Simulation summary

Ru3Al2Si (space group Cmmm) was studied in r²SCAN (remark: metallic, and in good metals electrons carry most of the heat), where its B/G equals 1.84, its longitudinal sound velocity equals 7.10 km s⁻¹, its transverse speed of sound equals 3.99 km s⁻¹, its v_m equals 4.44 km s⁻¹, its T_D equals 564 K and its κ_min equals 1.5 W/m·K.
orthorhombic Nb₅Mo (space group Cmmm, No. 65) was studied in r²SCAN (remark: metallic, and in good metals electrons carry most of the heat), where its B/G equals 8.71, its longitudinal sound velocity equals 4.94 km s⁻¹, its transverse speed of sound equals 1.56 km s⁻¹, its v_m equals 1.78 km s⁻¹, its T_D equals 203 K and its κ_min equals 0.66 W/m·K.
tetragonal Y₂AgAu₂ (space group P4/mbm, No. 127) was studied in r²SCAN (remark: metallic, and in good metals electrons carry most of the heat), where its B/G equals 3.55, its longitudinal sound velocity equals 3.50 km s⁻¹, its transverse speed of sound equals 1.59 km s⁻¹, its v_m equals 1.79 km s⁻¹, its T_D equals 187 K and its κ_min equals 0.46 W/m·K.
Within r²SCAN, monoclinic Mg₄Pt₂Ga₃ (space group C2/m, No. 12) (remark: metallic, and in good metals electrons carry most of the heat) is found to have a B/G of 1.94, a longitudinal sound velocity of 4.37 km s⁻¹, a transverse speed of sound of 2.42 km s⁻¹, a v_m of 2.69 km s⁻¹, a T_D of 307 K and a κ_min of 0.75 W/m·K.
Within r²SCAN, rhombohedral NaNbN₂ (space group R3̄m, No. 166) is found to have a B/G of 1.39, a longitudinal sound velocity of 7.48 km s⁻¹, a transverse speed of sound of 4.53 km s⁻¹, a v_m of 5.01 km s⁻¹, a T_D of 653 K and a κ_min of 1.8 W/m·K.
Within r²SCAN, orthorhombic CaAg₄Ge₂ (space group Cmmm, No. 65) (remark: metallic, and in good metals electrons carry most of the heat) is found to have a B/G of 2.83, a longitudinal sound velocity of 3.91 km s⁻¹, a transverse speed of sound of 1.92 km s⁻¹, a v_m of 2.15 km s⁻¹, a T_D of 238 K and a κ_min of 0.59 W/m·K.
EuC2O2N2 (space group R3c) was studied in r²SCAN, where its B/G equals 4.85, its longitudinal sound velocity equals 4.09 km s⁻¹, its transverse speed of sound equals 1.64 km s⁻¹, its v_m equals 1.86 km s⁻¹, its T_D equals 243 K and its κ_min equals 0.79 W/m·K.
Within r²SCAN, monoclinic Ca₂MgRh₂Sn₃ (space group Cm, No. 8) (remark: metallic, and in good metals electrons carry most of the heat) is found to have a B/G of 2.01, a longitudinal sound velocity of 4.31 km s⁻¹, a transverse speed of sound of 2.36 km s⁻¹, a v_m of 2.63 km s⁻¹, a T_D of 279 K and a κ_min of 0.64 W/m·K.
Within r²SCAN+U, orthorhombic CoVO₄ (space group Cmcm, No. 63) is found to have a B/G of 1.66, a longitudinal sound velocity of 6.97 km s⁻¹, a transverse speed of sound of 4.03 km s⁻¹, a v_m of 4.47 km s⁻¹, a T_D of 605 K and a κ_min of 1.7 W/m·K.
Within r²SCAN, tetragonal CoMnN₂ (space group I4̄2d, No. 122) (remark: metallic, and in good metals electrons carry most of the heat) is found to have a B/G of 2.91, a longitudinal sound velocity of 6.57 km s⁻¹, a transverse speed of sound of 3.19 km s⁻¹, a v_m of 3.59 km s⁻¹, a T_D of 491 K and a κ_min of 1.5 W/m·K.
orthorhombic Ta₅Ge (space group Cmmm, No. 65) was studied in r²SCAN (remark: metallic, and in good metals electrons carry most of the heat), where its B/G equals 3.12, its longitudinal sound velocity equals 4.31 km s⁻¹, its transverse speed of sound equals 2.04 km s⁻¹, its v_m equals 2.30 km s⁻¹, its T_D equals 263 K and its κ_min equals 0.69 W/m·K.
monoclinic TlC₃ON₃ (space group C2/c, No. 15) was studied in r²SCAN, where its B/G equals 1.77, its longitudinal sound velocity equals 2.39 km s⁻¹, its transverse speed of sound equals 1.36 km s⁻¹, its v_m equals 1.51 km s⁻¹, its T_D equals 178 K and its κ_min equals 0.45 W/m·K.
Within r²SCAN+rVV10, tetragonal Ga₂GeBi (space group I4̄2d, No. 122) (remark: metallic, and in good metals electrons carry most of the heat) is found to have a B/G of 5.60, a longitudinal sound velocity of 3.17 km s⁻¹, a transverse speed of sound of 1.20 km s⁻¹, a v_m of 1.37 km s⁻¹, a T_D of 136 K and a κ_min of 0.35 W/m·K.
Within r²SCAN, monoclinic LuBiO₃ (space group C2/c, No. 15) is found to have a B/G of 1.64, a longitudinal sound velocity of 3.90 km s⁻¹, a transverse speed of sound of 2.26 km s⁻¹, a v_m of 2.51 km s⁻¹, a T_D of 299 K and a κ_min of 0.75 W/m·K.
Within r²SCAN, trigonal CaAgIrF₆ (space group P3̄1c, No. 163) is found to have a B/G of 3.98, a longitudinal sound velocity of 3.16 km s⁻¹, a transverse speed of sound of 1.37 km s⁻¹, a v_m of 1.55 km s⁻¹, a T_D of 187 K and a κ_min of 0.54 W/m·K.
Within r²SCAN, Hf2Pd9Ga (space group P4/mmm) (remark: metallic, and in good metals electrons carry most of the heat) is found to have a B/G of 2.30, a longitudinal sound velocity of 4.87 km s⁻¹, a transverse speed of sound of 2.55 km s⁻¹, a v_m of 2.86 km s⁻¹, a T_D of 342 K and a κ_min of 0.90 W/m·K.
Ba3LaAg4 (space group Pm) was studied in r²SCAN (remark: metallic, and in good metals electrons carry most of the heat), where its B/G equals 2.88, its longitudinal sound velocity equals 2.59 km s⁻¹, its transverse speed of sound equals 1.26 km s⁻¹, its v_m equals 1.42 km s⁻¹, its T_D equals 130 K and its κ_min equals 0.27 W/m·K.
triclinic sodium calcium pyrophosphate (space group P1̄, No. 2) was studied in r²SCAN, where its B/G equals 1.80, its longitudinal sound velocity equals 5.63 km s⁻¹, its transverse speed of sound equals 3.18 km s⁻¹, its v_m equals 3.54 km s⁻¹, its T_D equals 447 K and its κ_min equals 1.2 W/m·K.
Within r²SCAN, tetragonal Mg₂Ru₂P (space group P4/mbm, No. 127) (remark: metallic, and in good metals electrons carry most of the heat) is found to have a B/G of 2.22, a longitudinal sound velocity of 6.18 km s⁻¹, a transverse speed of sound of 3.28 km s⁻¹, a v_m of 3.67 km s⁻¹, a T_D of 437 K and a κ_min of 1.1 W/m·K.
Within r²SCAN, monoclinic RhIr₂Te₆ (space group C2/m, No. 12) (remark: metallic, and in good metals electrons carry most of the heat) is found to have a B/G of 1.82, a longitudinal sound velocity of 4.05 km s⁻¹, a transverse speed of sound of 2.28 km s⁻¹, a v_m of 2.54 km s⁻¹, a T_D of 261 K and a κ_min of 0.57 W/m·K.
tetragonal Tb₂Mg (space group I4/mmm, No. 139) was studied in r²SCAN (remark: metallic, and in good metals electrons carry most of the heat), where its B/G equals 1.71, its longitudinal sound velocity equals 3.22 km s⁻¹, its transverse speed of sound equals 1.85 km s⁻¹, its v_m equals 2.05 km s⁻¹, its T_D equals 198 K and its κ_min equals 0.40 W/m·K.
Within r²SCAN, tetragonal ordered TiFeRhIn₀.₅Al₀.₅ (space group P4̄m2, No. 115) is found to have a B/G of 2.25, a longitudinal sound velocity of 5.63 km s⁻¹, a transverse speed of sound of 2.98 km s⁻¹, a v_m of 3.33 km s⁻¹, a T_D of 407 K and a κ_min of 1.1 W/m·K.
Within r²SCAN, Ca3P6O6N8 (space group P-3) is found to have a B/G of 2.33, a longitudinal sound velocity of 6.82 km s⁻¹, a transverse speed of sound of 3.56 km s⁻¹, a v_m of 3.99 km s⁻¹, a T_D of 526 K and a κ_min of 1.5 W/m·K.
Within r²SCAN, orthorhombic ZrIrGa₂ (space group Cmcm, No. 63) (remark: metallic, and in good metals electrons carry most of the heat) is found to have a B/G of 2.49, a longitudinal sound velocity of 4.84 km s⁻¹, a transverse speed of sound of 2.48 km s⁻¹, a v_m of 2.78 km s⁻¹, a T_D of 324 K and a κ_min of 0.84 W/m·K.